First-principles data

compound & symmetry & method & remark & ΔEf [eV atom⁻¹] \\
\hline
tetragonal barium palladium antimonide BaPd₂Sb₂ & I4/mmm & r2SCAN+rVV10 & - & -0.86 \\
tetragonal intermetallic MgZrZn₂ & P4/mmm & r²SCAN & - & -0.22 \\
half-Heusler AuSnTm & - & r²SCAN & - & -0.96 \\
pyrite-type rhodium diselenide & - & SCAN & - & -0.44 \\
monoclinic strontium zirconium hafnium oxide Sr₂ZrHfO₆ & C2/m & GGA-PBEsol & - & -3.40 \\
tetragonal barium thorium telluride Ba₁₀ThTe₂₄ & P422 & r2SCAN+rVV10 & - & -1.34 \\
monoclinic zirconium titanium silicide ZrTi₃Si₄ & Pm & r2SCAN+SOC & - & -0.82 \\
monoclinic HgSSeZn & Cc & MS-B86bl & doubtful: it includes the strain energy of another functional's geometry & -0.38 \\
tetragonal titanium iron rhodium boride Ti₂FeRh₅B₂ & P4/mbm & r²SCAN & - & -0.65 \\
trigonal tin mercury sulfide SnHgS₂ & P3̄m1 & PET-OMAD-S (machine-learned potential) & - & -0.28 \\
monoclinic BrCl₃Sr₄Te₂ & Cm & r2SCAN+D3(BJ) & - & -2.52 \\
orthorhombic magnesium cadmium copper oxide MgCdCu₄O₆ & Pmm2 & HSE & - & -0.87 \\